CaAs2P (space group No. 2)
functional: r²SCAN
field gradient Vzz (Ca): 1.73 ×10²¹ V/m²
field gradient's asymmetry (Ca): 0.85
quadrupole coupling size (Ca): 1.70 MHz
highest NQR line (Ca): 0.337 MHz
field gradient Vzz (P): -8.53 ×10²¹ V/m²
field gradient's asymmetry (P): 0.08

Mg(ClO3)2·2H2O (space group No. 14), hole transport
functional: r2SCAN+SOC
highest power factor over relaxation time (300 K): 12 ×10¹⁰ W/(m K² s)
highest power factor over relaxation time (600 K): 21 ×10¹⁰ W/(m K² s)
highest power factor over relaxation time (900 K): 21 ×10¹⁰ W/(m K² s)

lapieite (NiCuSbS3), Sb_i defect, at the chemical potential limit most favorable to the defect
functional: r2SCAN with HSE06 band edges
remark: further charges may be stable
formation energy with Fermi level at valence band top (charge +3): 1.42 eV

BaAu3In (space group Cmcm)
functional: r²SCAN
nearest neighbours (Au–In): 2.72 Å
nearest neighbours (Au–Au): 2.79 Å
nearest neighbours (Ba–Au): 3.37 Å

Cu(100)/BiOF(001)
functional: r2SCAN+rVV10
remark: this method failed a lab check: work of separation
work of separation: 0.716 J/m²

Sn2MnTi6 (space group No. 189)
functional: r²SCAN
log moment slope with log volume: 5.51
hydrostatic bulk modulus: 111 GPa

MgSbO2F (space group No. 11)
functional: MS-PBEl
remark: doubtful: it includes the strain energy of another functional's geometry
energy of formation: -2.15 eV/atom

Ta6Ca4O19 (space group No. 197)
functional: r²SCAN
mean on site force constant (Ca): 88 N/m
mean on site force constant (Ta): 489 N/m
mean on site force constant (O): 223 N/m

AgPd2Y5 (space group No. 140)
functional: r²SCAN
electrons outside the atoms per formula unit: 0.12

bixbyite In2O3, boron hopping between interstitial positions, q = +3
functional: r²SCAN
remark: this method missed its lab check
migration barrier (in all three dimensions): 1.78 eV

NaBaSrO6I (space group F-43m)
functional: r²SCAN
highest zone-centre vibration of the computed cell: 744.4 cm⁻¹

Bi2CuBa (space group No. 129)
functional: r2SCAN+rVV10
states at the Fermi level: 0.51 per eV per atom

MoNi2Ga (space group P4/mmm)
functional: MACE-MPA-0 (machine-learned potential)
shear modulus (Hill average): 72.69 GPa
Young's modulus (Hill average): 195.5 GPa
elastic constant C11: 296.6 GPa
elastic constant C12: 148.2 GPa
elastic constant C13: 185.0 GPa
elastic constant C33: 259.2 GPa

Ir(111) on Sr2TiO4(001) (K2NiF4 structure)
functional: r2SCAN+rVV10
remark: the interface didn't stay intact; this method failed a lab check: a work of adhesion's change between two substrates
work of separation: 1.10 J/m²
work of adhesion (at most twice the metal's surface energy): 1.10 J/m²
contact angle: 128 degrees

H2HgNCl (space group No. 51), +1% [010] uniaxial strain
functional: GW (G0W0@HSE06)
theoretical band gap: 5.09 eV

YBaON (space group No. 29)
functional: r²SCAN
hydrostatic bulk modulus: 64.2 GPa

inverse perovskite SrLiH3
functional: HSE06@PBE
theoretical band gap: 2.87 eV

Nb2Co2GaSb (space group I-42d), electrons
functional: r2SCAN+SOC
remark: The undoped crystal's own electrons and holes change the coefficient by 10 μV/K or more up to 10¹⁹ per cm³ at 900 K, and the second set's often at heavier doping and lower temperature too. Those values hang on the gap, and on giving electrons and holes the same relaxation time. HSE06 gives these bands a gap of 1.22 eV
Seebeck coefficient at 600 K (doping 1e+18 per cm³): -704 μV/K
Seebeck coefficient at 600 K (doping 1e+19 per cm³): -507 μV/K
Seebeck coefficient at 600 K (doping 1e+20 per cm³): -318 μV/K
Seebeck coefficient at 600 K (doping 1e+21 per cm³): -157 μV/K

SrAgTeBr (space group R-3m)
functional: HSE
theoretical band gap: 2.50 eV

GeS2-II
functional: TASK
theoretical excess of the least direct gap over the band gap in TASK: 0.26 eV

Nb2Co2GaBi (space group I-42d)
functional: PET-OMat-S (machine-learned potential)
shear modulus (Hill average): 68.28 GPa
Young's modulus (Hill average): 177.3 GPa
elastic constant C11: 265.3 GPa
elastic constant C12: 89.84 GPa
elastic constant C13: 86.62 GPa
elastic constant C33: 261.1 GPa

TiMn3Se6 (space group No. 146), at 300 kelvin
functional: r²SCAN
remark: metallic, and in good metals electrons carry most of the heat; the lattice part leaves out scattering by electrons, so may be too high
lattice thermal conductivity within one 100 nm grain (a): 1.4 W/(m K)
lattice thermal conductivity within one 100 nm grain (b): 1.4 W/(m K)
lattice thermal conductivity within one 100 nm grain (c): 1.9 W/(m K)

NbGe2 (space group No. 139), +1.5% biaxial strain parallel to (001)
functional: r²SCAN
density of states within about 0.2 eV of the Fermi level: 0.310 states/eV per atom
mean Fermi velocity: 7.230 10⁵ m/s
energy relative to the unstrained cell: 7.347 meV/atom
mean in-plane stress, positive in tension: 4.644 GPa

Cr4InMnS8 (space group No. 216), at 600 kelvin
functional: r²SCAN
median free path (heat carriers): 60 nm
median speed (heat carriers): 2.9 km/s
median lifetime (heat carriers): 16 ps